First-principles data

Task: estimate the DFT (PBEsol) result for Ga$_2$PSb (C2/m).
Answer: cell volume V 157.7 Å³, number of formula units Z 2 and volume per atom 19.71 Å³

Q: What does r2SCAN meta-GGA give for Al8Fe4Tb (I4/mmm)?
A: The volume of the unit cell (Z = 2) is 380.1 Å³.

Task: estimate the r2SCAN+rVV10 result for CsRb$_2$Na$_{15}$As$_6$ (P31m).
Answer: cell volume 688.1 Å³, number of atoms in the cell 24 and volume per atom 28.67 Å³

Q: What does r2SCAN meta-GGA give for YRh$_4$Ge$_2$ (P4$_2$/mnm)?
A: The unit-cell volume (14 atoms) is 225.7 Å³.